Computed values

Ti2RhN (space group R-3m)
functional: DFT (r2SCAN)
bulk modulus B0: 226 GPa

Ti4AlBi2 (space group I4/mcm)
functional: DFT (r2SCAN)
bulk modulus B0: 84 GPa